We ran PBEsol on AlPSSe3 [P1] and found that its lowest ω_opt(Γ) (< 0 if imaginary) is 57.11 cm^-1, its average high-frequency dielectric constant is 6.813, its average linear thermal expansion coefficient at 300 K is 13.27 ppm/°C, its thermodynamic Grüneisen parameter γ_th at 300 K is 0.562, its C_p(300 K) is 133.62 J/(mol K) and its S(298.15 K) is 193.32 J/(mol K).
When ZrS2 (zirconium(IV) sulfide) [#11] is calculated with PBEsol, the lowest ω_opt(Γ) (< 0 if imaginary) is 102.4 cm^-1, the average linear thermal expansion coefficient at 300 K is 8.842 ppm/°C, the thermodynamic Grüneisen parameter γ_th at 300 K is 1.115, the C_p(300 K) is 67.74 J/(mol K) and the S(298.15 K) is 80.25 J/(mol K). Experimentally, ZrS2 (P-3m1) has a linear thermal expansion coefficient of 11.7 10⁻⁶/K (300 to 1273 K), a heat capacity of 68.8 J/(mol K) (298 K) and a standard entropy of 18.7 cal/(mol K) (298 K).